Simulation summary

Sr₂Ge (100)/SnTe (100) interface; r²SCAN+rVV10 with HSE06 band edges; band offset VBM(film) − VBM(substrate): -0.509 eV; band offset CBM(film) − CBM(substrate): 0.0194 eV
Y₅NiRh₄ (P4/mmm); r2SCAN; Re(ε) at 633 nm: -4.4; Im(ε) at 633 nm: 9.0
Mg₂ZrZn₃ (P4/mmm); r2SCAN; Fermi-level DOS projected onto Zr 4d orbitals (per eV per Zr atom): 1.04; Fermi-level DOS projected onto Zn 3d orbitals (per eV per Zn atom): 0.008
PdFe15 (Pm-3m); r2SCAN; total magnetic moment per atom: 2.56 μB/atom
(0 0 1) ZrGeSb surface (P4/nmm), Sb-terminated, with Zr beneath; r2SCAN; outward displacement of the outermost Sb atoms relative to the slab centre: -0.11 Å
SrCaSe₂ (P4/nmm), hydrogen interstitial (Hᵢ); r²SCAN+rVV10 with HSE06 band edges; E_ZPL (electron capture, initial charge 0): 1.80 eV; reorganization energy for electron capture by the q = 0 defect: 0.79 eV; mean phonon energy ħω for electron capture at q = 0: 18 meV; lower bound on the Huang–Rhys factor S for electron capture in charge state 0: 43.6; classical CC-diagram barrier to nonradiative electron trapping by a defect of charge 0: 0.32 eV; PL peak position for radiative electron capture by the 0 charge state: 1.01 eV
Ca₃Ge₄ (P6₃/m); r2SCAN; hole eff. mass (ab plane): 1.2 m_e; c-axis hole mass mh,c: 1.6 m_e
Fr2SeI4 (I4/mmm); r²SCAN+rVV10; electric field gradient Vzz at Fr: -6.79 ×10²¹ V/m²; EFG asymmetry (Fr): 0.00; electric field gradient Vzz at Se: -89.4 ×10²¹ V/m²; EFG asymmetry (Se): 0.00; electric field gradient Vzz at I: 59.4 ×10²¹ V/m²; EFG asymmetry (I): 0.04
Y₂RhPt (Fm-3m); r2SCAN; DOS(EF): 0.43 per eV per atom
KCo₂S₂ (I4/mmm); PBEsol (remark: doubtful: it relaxed to a cell whose proportions differ from the given one's by over 8%); total magnetic moment per atom: 0.33 μB/atom
(3 1 0) Si₇C surface (P-43m); r2SCAN; surface energy γ: 1.27 J/m^2
Ti₅S₂ (C2/c); r2SCAN; reflectivity for light of wavelength 450 nm: 52 %; reflectivity for light of wavelength 550 nm: 56 %; reflectivity for light of wavelength 633 nm: 56 %; reflectivity for light of wavelength 650 nm: 56 %
Pnma BaCl2(100) on P2/c NiWO4(010); r²SCAN+rVV10; ideal work of separation (W_sep): 0.68 J/m^2; minimum atom–atom distance between film and substrate: 2.37 Å; interfacial dipole energy: -0.02 eV
CaSc₂O₄ (001)/InSb (110) interface; r²SCAN+rVV10 with HSE06 band edges; band offset VBM(film) − VBM(substrate): -2.76 eV; band offset CBM(film) − CBM(substrate): 2.35 eV
Ba4Au4BiSb3 (P-43m); PBEsol; formation energy: -0.70 eV per atom
AuRhS₂ (P2/c); r2SCAN; electric field gradient Vzz at Rh: 5.26 ×10²¹ V/m²; EFG asymmetry (Rh): 0.40; electric field gradient Vzz at S: -3.32 ×10²¹ V/m²; EFG asymmetry (S): 0.98; S NQCC (absolute value): 5.58 MHz; highest ν_NQR(S): 3.20 MHz